First-principles data

## tetragonal ordered MgIn₀.₂Al₁.₈Te₄ (I4̄)
an optimally tuned hybrid (PBE-based) results
tuned share of exact exchange at short range: 35.4 %
spread of the Wannier function that it's tuned on: 3.01 Å²